Simulation summary

formula	space group	theory	result
SrCr2(P2O7)2	P-1	r2SCAN+U	n(Cr 3d) per atom summed over filled states 4.0; chromium 3d band centre (filled states only, valence band top at zero) -2.41 eV; n(P 3p) per atom summed over filled states 1.1; phosphorus 3p band centre (filled states only, valence band top at zero) -6.27 eV; n(O 2p) per atom summed over filled states 5.0; oxygen 2p band centre (filled states only, valence band top at zero) -3.89 eV
YAgZnIn	F-43m	r²SCAN	n(In 5s) per atom summed over filled states 1.2; occupied In 5s band center relative to the Fermi level -6.53 eV; n(In 5p) per atom summed over filled states 2.9; occupied In 5p band center relative to the Fermi level -3.07 eV
MnGa5	I4/mcm	r²SCAN	n(Mn 3d) per atom summed over filled states 5.8; occupied Mn 3d band center relative to the Fermi level -2.45 eV; n(Ga 4s) per atom summed over filled states 1.1; occupied Ga 4s band center relative to the Fermi level -5.94 eV; n(Ga 4p) per atom summed over filled states 2.0; occupied Ga 4p band center relative to the Fermi level -3.91 eV
PbSnCl4	P21/c	r2SCAN+rVV10	n(Cl 3p) per atom summed over filled states 5.5; chlorine 3p band centre (filled states only, valence band top at zero) -2.82 eV